Simulation summary

compound, space group, method, remark, total spin moment per formula unit [μB]
K1 O12 Sb5, "R3m, #160", r2SCAN, -, 0.00
DyInO3, Pnma, r2SCAN+rVV10, 4f moments left out, 0.00
Cd1 Mg1 O4 Pt1, "Imma, #74", r2SCAN, -, 0.00
KInZr2O6, P-1, r2SCAN+rVV10, -, 0.00
Hf2 Nb5 Tc1, "P4/mmm, #123", r2SCAN, -, 0.00
Fe3Ga4, C2/m, r2SCAN, -, 0.00
Al1 Nb1 O4, "Pbcn, #60", r2SCAN, -, 0.00
LiSiS2, P2/m, HSE06, -, 0.00
Fe7 Pd1, "I4/mmm, #139", N12, another spin order may be lower, 18.09
Cl6 Mo1 Rb1, "R-3m, #166", HSE06, another spin order may be lower, 1.00
Al1 O6 Re1 Tc1, "P4_2nm, #102", r2SCAN, -, 0.00
Ba3 Lu1 O9 Pd2, "P6_3/mmc, #194", r2SCAN, -, 1.00
LaCo13, Fm-3c, r2SCAN, -, 22.43
Cs2LuYSi2S8, P1, r2SCAN, -, 0.00
Co4 P3 Si1, "Pm, #6", r2SCAN, -, 0.37
Cd1 I3 Tl1, "Cc, #9", r2SCAN, -, 0.00
Co3 Ni5 Si4, "P3m1, #156", r2SCAN, doubtful; another spin order may be lower, 3.28
As2 Ca1 Ru3, "P6/mmm, #191", r2SCAN+rVV10, the magnetic order is undecided, 1.22
Cr2 Lu2 O7, "I4_1/amd, #141", PBE+U, -, 0.00
Nd4 O14 Sn3 Ti1, "R-3m, #166", r2SCAN, 4f moments left out, 0.00
Co4 Cu1 Mn1 Sn2, "P4/mmm, #123", r2SCAN, doubtful: it relaxed to a cell whose proportions differ from the given one's by over 8%; another spin order may be lower, 7.84
C1 Ga3 N3 Si1, "Pmn2_1, #31", r2SCAN+rVV10, -, 0.00
Ba1 H4 Mg1, "Cmcm, #63", HSE06, -, 0.00
CsLiI2, P4/nmm, HSE06, -, 0.00